C13H15Cl2NO3Ru (space group P-1)
functional: r²SCAN+rVV10 shifted to the HSE06 gap
zero-frequency electronic refractive index: 1.80
electronic dielectric constant: 3.25
refractive index at 589 nm: 1.85
birefringence in the long-wavelength limit: 0.150
refractive-index anisotropy at 589 nm: 0.170
νd: 23

orthopyroxene MgGeO3
functional: r²SCAN shifted to the HSE06 gap
zero-frequency electronic refractive index: 1.72
electronic dielectric constant: 2.97
refractive index at 589 nm: 1.74
birefringence in the long-wavelength limit: 0.021
refractive-index anisotropy at 589 nm: 0.022
νd: 52
measured: MgGeO3 (phase not stated): refractive index 1.759 (at 589 nm, greatest principal value)

C6H15N3O7 (space group No. 15)
functional: r²SCAN+rVV10 shifted to the HSE06 gap
zero-frequency electronic refractive index: 1.58
electronic dielectric constant: 2.51
refractive index at 589 nm: 1.60
birefringence in the long-wavelength limit: 0.154
refractive-index anisotropy at 589 nm: 0.164
νd: 61

C12H10Cl3N2Sb (space group P-1)
functional: r²SCAN+rVV10 shifted to the HSE06 gap
zero-frequency electronic refractive index: 1.99
electronic dielectric constant: 3.97
refractive index at 589 nm: 2.12
birefringence in the long-wavelength limit: 0.492
refractive-index anisotropy at 589 nm: 0.680
absorption threshold for vertical transitions at α = 1 μm⁻¹: 2.75 eV